DFT results

LDA predicts that Ir4Mg3In5 in P-43m has a unit cell volume of 240.4 Å³ and a number of formula units Z of 1.

MACE-MPA-0 (machine-learned potential) predicts that PbGeSeTe in R3m has a unit cell volume (hexagonal axes) of 352.6 Å³ and a number of formula units Z of 3.

r²SCAN predicts that Be2B2PN5 in C2 has a cell volume V (20 atoms) of 139.0 Å³.

PBEsol gives Rb3GaO3 in C2/m a cell volume V of 553.6 Å³ and a number of atoms in the cell of 28.

r²SCAN predicts that Cu2ZnSiTe4 in Pmn21 has a unit-cell volume (16 atoms) of 425.1 Å³ and a volume per atom of 26.57 Å³.

rVV10 gives WMoSe4 in Cm a volume of the conventional unit cell of 256.1 Å³ and a number of formula units Z of 2.

HSE06 predicts that NaLiLu2(NO3)8 in P1 has a cell volume (36 atoms) of 605.5 Å³ and a volume per atom of 16.82 Å³.

HSEsol predicts that Zr2BrCl3 in Pnma has a unit cell volume of 584.2 Å³ and a number of formula units Z of 4.

r2SCAN+U predicts that VMo3O6 in R32 has a cell volume (hexagonal axes) of 693.0 Å³ and a number of formula units Z of 6.

PBEsol predicts that MnFeB2 in Amm2 has a volume of the conventional unit cell (8 atoms) of 63.35 Å³.

PET-OMat-S (machine-learned potential) gives Mn5Co4Pt in P4/mmm a conventional cell volume of 123.4 Å³ and a number of formula units Z of 1.

SG4 predicts that In2GaSb3 in P3m1 has a cell volume V (12 atoms) of 390.3 Å³.

WC gives NaCa2SbO in P4/mmm a unit cell volume (Z = 1) of 104.7 Å³.

PET-OMat (a learned potential that was trained on PBE), at its own relaxed structure and not DFT's gives AlB2-type CrB2 in P6/mmm a cell volume of 22.68 Å³ and a number of formula units Z of 1.

MACE-MPA-0 (machine-learned potential) predicts that Ni3In2Bi2 in C2/m has a volume of the conventional unit cell of 277.7 Å³ and a number of formula units Z of 2.

HSE06 gives Li2BaS2 in I4/mmm a unit cell volume of 201.1 Å³ and a number of formula units Z of 2.

r²SCAN gives Ni2TlSe2 in I4/mmm a unit cell volume of 201.2 Å³, a number of formula units Z of 2 and a volume per atom of 20.12 Å³.

MACE-MPA-0 (machine-learned potential) gives SbO2 in I41/amd a volume of the conventional unit cell of 188.7 Å³, a number of atoms in the cell of 12 and a volume per atom of 15.72 Å³.

PET-OMat-S (machine-learned potential) gives ZrTiSn in I4/mmm a volume of the unit cell (12 atoms) of 252.9 Å³.

PET-OMat-S (machine-learned potential) gives Cu3Au-type Pt3Sn a conventional cell volume of 66.89 Å³ and a number of atoms in the cell of 4.

GFN1-xTB (tight binding) predicts that In3Al2P4Bi in R3m has a unit-cell volume (hexagonal axes, Z = 3) of 809.7 Å³.

HSE06 gives PtNi3 in R-3m (remark: doubtful) a volume of the conventional unit cell (hexagonal axes, Z = 3) of 151.3 Å³.

PBEsol predicts that hexagonal BaBr2 has a unit cell volume (9 atoms) of 292.5 Å³.

PBEsol predicts that LiDy2Rh in Fm-3m has a unit cell volume (Z = 4) of 324.0 Å³.